Simulation summary

r²SCAN predicts that tetragonal Y2CrAgC (P4/mmm) has a position of the reflectivity dip of 550 nm and a minimum reflectance of the dip of 39 %.
r²SCAN predicts that hexagonal NbRhIn (P6_3/mmc) has a position of the reflectivity dip of 670 nm and a minimum reflectance of the dip of 59 %.
r²SCAN gives hexagonal BaNi2Ga (P6_3/mmc) a position of the reflectivity dip of 570 nm and a minimum reflectance of the dip of 47 %.
r²SCAN gives tetragonal MgTiRhZn (P4mm) a position of the reflectivity dip of 670 nm and a minimum reflectance of the dip of 48 %.
r²SCAN predicts that rhombohedral SrMgAgZn (R3m) has a position of the reflectivity dip of 400 nm and a minimum reflectance of the dip of 45 %.
r²SCAN gives tetragonal ErB2C2 (P4/mbm) a position of the reflectivity dip of 450 nm and a minimum reflectance of the dip of 21 %.
r²SCAN predicts that monoclinic Mg8Ni2Pt (C2/m) has a position of the reflectivity dip of 660 nm and a minimum reflectance of the dip of 65 %.
r²SCAN predicts that hexagonal YNiZn (P-62m) has a position of the reflectivity dip of 550 nm and a minimum reflectance of the dip of 53 %.
r²SCAN gives Co4Al5Si (C2/m) a position of the reflectivity dip of 420 nm and a minimum reflectance of the dip of 29 %.
r²SCAN predicts that tetragonal TaZnGaAl (I-4m2) has a position of the reflectivity dip of 740 nm and a minimum reflectance of the dip of 40 %.
r²SCAN gives hexagonal Ti4CuSnC2 (P-6m2) a position of the reflectivity dip of 480 nm and a minimum reflectance of the dip of 43 %.
r²SCAN predicts that orthorhombic ScMgB4 (Immm) has a position of the reflectivity dip of 540 nm and a minimum reflectance of the dip of 40 %.
r²SCAN gives hexagonal Y3Mg3Pd2Au (P-62m) a position of the reflectivity dip of 410 nm and a minimum reflectance of the dip of 46 %.
r²SCAN gives cubic MoMnRhSi (F-43m) a position of the reflectivity dip of 470 nm and a minimum reflectance of the dip of 51 %.
r²SCAN gives Sc3NiPd2Al3 (P-62m) a position of the reflectivity dip of 540 nm and a minimum reflectance of the dip of 51 %.
r²SCAN gives orthorhombic Ba2Au3Zn (Fmmm) a position of the reflectivity dip of 690 nm and a minimum reflectance of the dip of 47 %.
r²SCAN predicts that hexagonal Ca3AgIn3Sn2 (P-62m) has a position of the reflectivity dip of 440 nm and a minimum reflectance of the dip of 53 %.
r²SCAN gives monoclinic Sr2AuZn (P2_1/m) a position of the reflectivity dip of 410 nm and a minimum reflectance of the dip of 40 %.
r²SCAN predicts that monoclinic LaAuZn11 (C2/m) has a position of the reflectivity dip of 670 nm and a minimum reflectance of the dip of 67 %.
r²SCAN gives ScRh2Bi (Fm-3m) a position of the reflectivity dip of 390 nm and a minimum reflectance of the dip of 34 %.
r²SCAN predicts that Zr5CuIn4 (P4/mmm) has a position of the reflectivity dip of 480 nm and a minimum reflectance of the dip of 44 %.
r²SCAN predicts that cubic Ni2TiGe (Fm-3m) has a position of the reflectivity dip of 740 nm and a minimum reflectance of the dip of 36 %.
r2SCAN+rVV10 gives orthorhombic Sr2AuAs (Amm2) a position of the reflectivity dip of 420 nm and a minimum reflectance of the dip of 38 %.
r²SCAN predicts that C15 YbNi2 has a position of the reflectivity dip of 450 nm and a minimum reflectance of the dip of 47 %.